Computed values

Task: estimate the r2SCAN result for cubic TiMnFeAl (F-43m, no. 216) (remark: doubtful).
Answer: cell volume V (16 atoms) 220.5 Å³